DFT results

Sr<sub>8</sub>Ag<sub>2</sub>P [C2/m] | r2SCAN+rVV10 | on-site magnetic moment m_P: 0.03 μ_B
La2Co2Ni15 [R-3m] | DFT-r2SCAN | on-site magnetic moment m_La: -0.13 μ_B | on-site magnetic moment m_Co: 1.99 μ_B
TlMo(AsO<sub>4</sub>)<sub>2</sub> [P-1] | r2SCAN+U | on-site magnetic moment m_Mo: 0.55 μ_B
Ti<sub>3</sub>Ni<sub>2</sub>IrAl<sub>3</sub> [P-62m] | DFT-r2SCAN | on-site magnetic moment m_Ti: 0.28 μ_B | on-site magnetic moment m_Ni: 0.27 μ_B | on-site magnetic moment m_Ir: 0.05 μ_B
Cs<sub>3</sub>CePa<sub>3</sub>Se<sub>8</sub> [R-3m] | r2SCAN+rVV10 | on-site magnetic moment m_Ce: 1.06 μ_B | on-site magnetic moment m_Pa: 1.26 μ_B
TiCoRhPt [Pmmm] | DFT-r2SCAN | on-site magnetic moment m_Ti: -0.36 μ_B | on-site magnetic moment m_Co: 1.84 μ_B | on-site magnetic moment m_Rh: 0.34 μ_B | on-site magnetic moment m_Pt: 0.08 μ_B
TiTaCo<sub>2</sub> [P4/mmm] | DFT-r2SCAN | on-site magnetic moment m_Ti: -0.17 μ_B | on-site magnetic moment m_Ta: 0.16 μ_B | on-site magnetic moment m_Co: 1.54 μ_B
Sr<sub>8</sub>In<sub>2</sub>Sn [C2/m] | DFT-r2SCAN | on-site magnetic moment m_In: -0.05 μ_B | on-site magnetic moment m_Sn: -0.09 μ_B
CaRu<sub>2</sub>Zn<sub>2</sub>B [P4/mmm] | DFT-r2SCAN | on-site magnetic moment m_Ru: 0.17 μ_B
(NH<sub>4</sub>)<sub>2</sub>VOF<sub>4</sub>·H<sub>2</sub>O [P2<sub>1</sub>/c] | r2SCAN+U+rVV10 | on-site magnetic moment m_V: 0.73 μ_B
C<sub>14</sub>H<sub>10</sub>CuN<sub>2</sub>O<sub>8</sub> [P-1] | r2SCAN+rVV10 | on-site magnetic moment m_Cu: 0.67 μ_B
NaLiPuCl<sub>5</sub> [C2/c] | r2SCAN+rVV10 | on-site magnetic moment m_Pu: 4.70 μ_B
BaWF<sub>6</sub> [C2/m] | r2SCAN+U | on-site magnetic moment m_W: 0.92 μ_B
MnNi<sub>9</sub>Sb<sub>2</sub> [P4/mmm] | DFT-r2SCAN | on-site magnetic moment m_Mn: 3.66 μ_B
V<sub>7</sub>Fe<sub>6</sub> [R-3m] | DFT-r2SCAN | on-site magnetic moment m_Fe: 1.92 μ_B
SrEuH2I2 [P4mm] | r2SCAN+rVV10 | on-site magnetic moment m_Eu: 6.73 μ_B
PuBrF<sub>2</sub> [Cmcm] | r2SCAN+U | on-site magnetic moment m_Pu: 4.51 μ_B
BiMnO3 [Pnma] | DFT-r2SCAN | on-site magnetic moment m_Mn: 3.43 μ_B; vs measured: BiMnO3 (monoclinic perovskite, C2): ordered moment 3.2 μB (for Mn, 20 K, neutron powder diffraction)
Rb<sub>4</sub>CaCe<sub>3</sub>S<sub>8</sub> [R-3m] | r2SCAN+rVV10 | on-site magnetic moment m_Ce: 0.71 μ_B
KNa<sub>2</sub>VBr<sub>6</sub> [R3] | r2SCAN+U+rVV10 | on-site magnetic moment m_V: 1.86 μ_B
La<sub>5</sub>CoRe<sub>3</sub>O<sub>16</sub> [P-1] | r2SCAN+U | on-site magnetic moment m_Co: 2.58 μ_B
NaSr<sub>3</sub>MoO<sub>6</sub> [C2/c] | r2SCAN+U | on-site magnetic moment m_Mo: 0.53 μ_B
C<sub>4</sub>H<sub>14</sub>Br<sub>2</sub>N<sub>2</sub>NiO<sub>6</sub> [P2<sub>1</sub>/c] | r2SCAN+U+rVV10 | on-site magnetic moment m_Ni: 1.73 μ_B
GdCo<sub>9</sub>Si<sub>4</sub> [I4/mcm] | DFT-r2SCAN | on-site magnetic moment m_Gd: 6.98 μ_B | on-site magnetic moment m_Si: -0.05 μ_B